Computed values

TaNbReB (Cmcm) by r2SCAN meta-GGA => formation energy -0.59 eV/atom
RuPS (P21/c) by r2SCAN+rVV10 => formation energy -0.79 eV/atom
RuAgRh2 (P3m1) by DFT (PBE) => formation energy 0.21 eV/atom
ordered Cd0.5Zn0.5Se (P3m1) by r2SCAN+rVV10 => formation energy -0.75 eV/atom
Cs2TaVN4 (I-4) by DFT-LDA => formation energy -1.08 eV/atom
CaLu3O2N2 (P4/mmm) by DFT (PBE) => formation energy -2.27 eV/atom
Cs2O (I422) by DFT (PBE) => formation energy -0.78 eV/atom [expt.: Cs2O (anti-CdCl2 type, R-3m): formation enthalpy -346 kJ/mol]
LiLaSb2 (P4/nmm) by r2SCAN meta-GGA => formation energy -1.06 eV/atom